First-principles data

Within r2SCAN+rVV10, ScTiN2 [R-3m] is found to have a bulk modulus K of 259 GPa. Within SevenNet-l3i5 (machine-learned potential), Ba1 Cd1 Te2 [I$\bar{4}$m2, tetragonal] is found to have a frequency of the lowest Γ-point optical mode (negative values denote imaginary frequencies) of 39.14 cm^-1. Within r2SCAN+SOC, conduction-band electrons in 3R-calcium digermanide [R$\bar{3}$m, rhombohedral] (remark: The undoped crystal's own electrons and holes change the coefficient by 10 μV/K or more up to 10²¹ per cm³ at 300 K, up to 10²¹ at 600 K and up to 10²¹ at 900 K, and the second set's often at heavier doping and lower temperature too. Those values hang on the overlap, and on giving electrons and holes the same relaxation time. r2SCAN can close a real gap) is found to have a maximum power factor per unit relaxation time (PF/τ) at 300 K of 5.9 ×10¹⁰ W/(m K² s), a maximum power factor per unit relaxation time (PF/τ) at 600 K of 24 ×10¹⁰ W/(m K² s) and a maximum power factor per unit relaxation time (PF/τ) at 900 K of 47 ×10¹⁰ W/(m K² s). Au1 Cl1 O2 [C2/c, monoclinic] was studied in r2SCAN+rVV10, where its heat of formation equals -0.07 eV per atom. α-Ba$_2$ZrF$_8$ was studied in r2SCAN, where its EFG tensor eigenvalue V$_{zz}$ for Zr equals 5.03 ×10²¹ V/m², its Zr-site field-gradient asymmetry parameter equals 0.66, its magnitude of C$_Q$(Zr) equals 21.4 MHz and its highest NQR transition frequency for Zr equals 6.00 MHz. Within r2SCAN, Cr8 N1 [P4$_2$/mnm, tetragonal] is found to have a mean atoms-in-molecules (AIM) charge on Cr of 0.20 e and a mean atoms-in-molecules (AIM) charge on N of -1.64 e. S4 Se2 Ta1 W2 [P3m1, trigonal] (+0.75% biaxial strain parallel to (0001)) was studied in rMGGAC, where its mean density of states in a window of roughly ±0.2 eV centred on E$_F$ equals 0.264 states/eV per atom. C$_{20}$H$_{20}$N$_2$O$_8$Zn [P$\bar{1}$, triclinic] was studied in r2SCAN+rVV10, where its in-plane effective electron mass m*$_e$,∥ equals 6.7 m0, its electron effective mass m$_n$* (density of states) equals 6.7 m0, its N$_C$ (300 K) equals 4.4e+20 per cm³, its energy separation to the next conduction band equals 1.13 eV, its effective mass (holes) equals 37 m0 and its intralayer hole effective mass equals 38 m0. Within r2SCAN+U, Cl2 Ni3 O10 Se4 [C2/m, monoclinic] is found to have a vibrational Helmholtz energy A$_{vib}$ at 50 K of 61 meV/atom, a vibrational Helmholtz energy A$_{vib}$ at 100 K of 59 meV/atom, a vibrational Helmholtz energy A$_{vib}$ at 200 K of 47 meV/atom, a vibrational Helmholtz energy A$_{vib}$ at 298 K of 27 meV/atom, a vibrational Helmholtz energy A$_{vib}$ at 600 K of -72 meV/atom and a vibrational Helmholtz energy A$_{vib}$ at 1000 K of -258 meV/atom. Within r2SCAN, Al1 Dy1 Pd1 [Pnma, orthorhombic] (remark: metallic, and in good metals electrons carry most of the heat) is found to have a B/G ratio of 2.99, a longitudinal acoustic velocity of 4.27 km/s, a transverse elastic wave velocity v$_t$ of 2.05 km/s, a mean sound speed of 2.31 km/s, a Θ$_D$ of 255 K and a lower limit of lattice thermal conductivity of 0.64 W m-1 K-1. Within r2SCAN, Ag1 Pt5 Zn4 [P4/mmm, tetragonal] is found to have a rigidity modulus of 63.1 GPa, a Young's modulus of 170 GPa, a Poisson's ratio of 0.35, a crystal density of 15.4 g cm⁻³, a bulk modulus under hydrostatic loading of 190 GPa and an elastic anisotropy (universal index) of 1.0. SrAlSn [P63/mmc] was studied in r2SCAN, where its second-order elastic constant C$_{11}$ equals 99.1 GPa, its second-order elastic constant C$_{12}$ equals 29.2 GPa, its second-order elastic constant C$_{13}$ equals 25.5 GPa, its second-order elastic constant C$_{33}$ equals 46.7 GPa and its second-order elastic constant C$_{44}$ equals 36.0 GPa.